First-principles data

| Formula | Method | Remark | Result |
|---|---|---|---|
| P-4m2 AlInP2(112) [zincblende (110)] on I-42d CuInS2(110), fit 2 | r²SCAN+rVV10 | - | separation work 1.66 J m⁻²; shortest interatomic distance across the interface 2.24 angstrom; interfacial dipole -0.10 eV |
| tetragonal ZrO$_{2}$(001)/Rb$_{2}$CaH$_{4}$(001) interface | r²SCAN+rVV10 | - | separation work 0.352 J m⁻²; shortest interatomic distance across the interface 1.99 angstrom; interfacial dipole 1.46 eV |
| Mg(0001)/Zr(0001) interface | r²SCAN+rVV10 | - | separation work 2.26 J m⁻²; shortest interatomic distance across the interface 2.96 angstrom; work function of Mg minus that of Zr -0.538 eV |
| Fm-3m Ag(111) on P-31m CdAs2O6(10-11), fit 3 | r²SCAN+rVV10 | this method failed a lab check: work of separation | separation work 0.904 J m⁻² |